First-principles data

crystal & space group & functional & remark & result \\
\hline
ordered Sn$_{1.5}$Ge$_{0.5}$C & I-4m2 & GGA-PBEsol & - & volume of the conventional unit cell (12 atoms) 234.6 Å³ \\
ScAlN2 & P-4m2 & GGA-PBEsol & - & volume of the conventional unit cell 49.08 Å³; number of atoms in the cell 4 \\
ordered TlInI$_{0.5}$Cl$_{0.5}$Br & P4mm & MACE-MPA-0 (machine-learned potential) & - & volume of the conventional unit cell (8 atoms) 289.0 Å³ \\
PbGeO3 & Cm & DFT-LDA & - & volume of the conventional unit cell (20 atoms) 286.1 Å³ \\
Sc$_{3}$GaO$_{6}$ & R3 & SevenNet-0 (machine-learned potential) & - & volume of the conventional unit cell (hexagonal axes, Z = 3) 344.1 Å³; volume per atom 11.47 Å³ \\
AgAl & Cmmm & PET-MAD-S 1.6 (machine-learned potential) & - & volume of the conventional unit cell (Z = 2) 67.05 Å³ \\
NbAgZn$_{6}$ & P4/mmm & r²SCAN & - & volume of the conventional unit cell 119.0 Å³; number of formula units Z 1 \\
Cs$_{2}$NiMnO$_{4}$ & P2 & r2SCAN+U & - & volume of the conventional unit cell 291.0 Å³; number of formula units Z 2 \\
BaLaCu$_{2}$As$_{2}$ & P-3m1 & r²SCAN & - & volume of the conventional unit cell 139.4 Å³; number of formula units Z 1 \\
B1 zinc telluride & - & GGA-PBEsol & - & volume of the conventional unit cell (Z = 4) 180.2 Å³ \\
Li$_{2}$PdO$_{3}$ & C2/m & r²SCAN & - & volume of the conventional unit cell 215.8 Å³; number of formula units Z 4; volume per atom 8.990 Å³ \\
LaAuAs & P6$_{3}$/mmc & SevenNet-l3i5 (machine-learned potential) & doubtful: it relaxed to a cell whose proportions differ from the given one's by over 8% & volume of the conventional unit cell 143.9 Å³; number of formula units Z 2 \\
Zr3Hf2NbN6 & P3m1 & MACE-MPA-0 (machine-learned potential) & - & volume of the conventional unit cell 142.0 Å³; number of formula units Z 1 \\
Ba$_{3}$Mg$_{2}$As$_{4}$ & C2/m & GGA-PBEsol & - & volume of the conventional unit cell (18 atoms) 516.2 Å³ \\
MgAu$_{2}$Al & P4/mmm & DFT-LDA & - & volume of the conventional unit cell (Z = 1) 64.26 Å³ \\
UPO & P4/nmm & PBEsol+U & - & volume of the conventional unit cell (6 atoms) 90.75 Å³; volume per atom 15.13 Å³ \\
Be3NbN3 & P63/mmc & r²SCAN & - & volume of the conventional unit cell 443.5 Å³; number of formula units Z 8 \\
NaCd & Pmmn & PET-OMAD-S (machine-learned potential) & - & volume of the conventional unit cell (Z = 2) 95.68 Å³ \\
Zr3AuZn2 & P4/mmm & r²SCAN & - & volume of the conventional unit cell (Z = 1) 113.2 Å³; volume per atom 18.86 Å³ \\
Li$_{2}$AlGaI$_{8}$ & C2 & GGA-PBEsol & - & volume of the conventional unit cell 935.8 Å³; number of formula units Z 2 \\
millerite (nickel(II) sulfide) & R3m & HSE06+D3 & D3 may have made this false & volume of the conventional unit cell (hexagonal axes) 254.7 Å³; number of atoms in the cell 18; volume per atom 14.15 Å³ \\
bromargyrite (silver bromide) & - & GGA-PBEsol & - & volume of the conventional unit cell (Z = 4) 182.6 Å³ \\
SnSSe & C2/m & r2SCAN+rVV10 & - & volume of the conventional unit cell (12 atoms) 296.8 Å³; volume per atom 24.74 Å³ \\
Ga$_{7}$AlP$_{8}$ & F-43m & r²SCAN & - & volume of the conventional unit cell 1297 Å³; number of formula units Z 4 \\